CoAlGe2Te6 (R3) / r²SCAN+rVV10 / interlayer slip barrier per unit area 1.62 meV Å⁻²